DFT results

At the r²SCAN level, Sr2BiNbO6 (space group C2/m, no. 12) shows a unit cell volume of 296.4 Å³, a number of formula units Z of 2 and a volume per atom of 14.82 Å³.